First-principles data

monoclinic calcium triphosphide (space group C2/m); HSE06; unit cell volume (Z = 4): 326.5 Å³; volume per atom: 20.41 Å³
orthorhombic TiWTa4Al18 (space group Cmmm); PET-OMat-S (machine-learned potential); conventional cell volume (Z = 2): 759.4 Å³
Rb2I3Br (space group C2/m); PBEsol; conventional cell volume: 656.6 Å³; number of formula units Z: 2
orthorhombic ruthenium monosilicide (space group Pnma); r2SCAN; unit cell volume: 107.4 Å³; number of formula units Z: 4
monoclinic RaNbF6 (space group C2/m); r2SCAN; volume of the conventional unit cell: 256.5 Å³; number of formula units Z: 2
tetragonal Y3SbO4 (space group P4/mmm); PBE; volume of the unit cell: 149.9 Å³; number of formula units Z: 1; volume per atom: 18.74 Å³
Ca2Pd3GaGe4 (space group P-4m2); r2SCAN; conventional cell volume: 188.9 Å³; number of atoms in the cell: 10; volume per atom: 18.89 Å³
monoclinic Ba4PtAu2 (space group C2/m); r2SCAN; conventional cell volume (14 atoms): 565.0 Å³
triclinic La6MnBr10 (space group P-1); r2SCAN+rVV10; conventional cell volume: 559.0 Å³; number of atoms in the cell: 17; volume per atom: 32.88 Å³
tetragonal ScGe2TaO6 (space group P4/mmm); SevenNet-l3i5 (machine-learned potential); unit cell volume: 130.0 Å³; number of atoms in the cell: 10; volume per atom: 13.00 Å³
orthorhombic LaHfNO2 (space group Pmma); PBEsol; conventional cell volume: 138.1 Å³; number of atoms in the cell: 10
monoclinic ordered In0.25Ga0.75As (space group Cc); GFN1-xTB (tight binding); unit cell volume: 776.1 Å³; number of atoms in the cell: 32
tetragonal MgTi2Ir2CuAl2 (space group P-4m2); r2SCAN; cell volume (8 atoms): 115.8 Å³
cubic MgCuPdZn (space group F-43m); PBEsol; volume of the conventional unit cell (Z = 4): 224.9 Å³
trigonal Mg2SSe (space group P3m1); PET-OMAD-S (machine-learned potential); unit-cell volume: 97.10 Å³; number of formula units Z: 1
tetragonal Rb2TeCl4Br2 (space group I4/mmm); PBEsol; unit cell volume: 562.6 Å³; number of atoms in the cell: 18
orthorhombic Sr2IrRhIn4 (space group Amm2); vdW-DF2 (remark: doubtful: it relaxed to a cell whose proportions differ from the given one's by over 8%); cell volume (16 atoms): 430.1 Å³
dhcp palladium; optB88-vdW; cell volume: 61.85 Å³; number of atoms in the cell: 4; volume per atom: 15.46 Å³
monoclinic ordered Sc2Te2.25Se0.75 (space group Pm); r2SCAN; unit-cell volume (20 atoms): 511.5 Å³; volume per atom: 25.57 Å³
monoclinic Na2LiTl2Br5 (space group C2/m); PBEsol; unit-cell volume (Z = 2): 574.1 Å³
orthorhombic PbGeC14 (space group Imm2); PET-MAD-S 1.6 (machine-learned potential); conventional cell volume (Z = 2): 255.4 Å³; volume per atom: 7.980 Å³
Nd3InB24 (space group Im-3m); r2SCAN; volume of the conventional unit cell (Z = 2): 573.4 Å³
wollastonite-2M (calcium metasilicate); r2SCAN; cell volume V: 795.0 Å³; number of atoms in the cell: 60; volume per atom: 13.25 Å³
low-temperature monoclinic barium bismuthate (space group P21/c); r2SCAN; unit cell volume (20 atoms): 332.4 Å³